crystal	space group	system	theory	remark	result
Mg5Hf3	P4/mmm	-	DFT-r2SCAN	-	mean net atomic charge of Mg from Bader analysis 0.29 e; mean net atomic charge of Hf from Bader analysis -0.48 e
trigonal SiO2(10-10) on top of SrCaGe(001)	-	-	r2SCAN+rVV10	-	smallest cross-interface atomic separation 2.28 Å
ordered Hf0.5Zr0.5O2	Pc	Si incorporated on the Hf sublattice next to interstitial O (Si(Hf)–O(i)), an ordered alloy	DFT-HSE06	-	defect magnetic moment μ in the q = +2 state 0 Bohr magnetons; defect magnetic moment μ in the q = 0 state 0 Bohr magnetons; defect magnetic moment μ in the q = -2 state 0 Bohr magnetons
amorphous Ge16Sb16Se68	-	-	r2SCAN with HSE06's shift	a learned potential made the glass	index of refraction at 1550 nm 2.727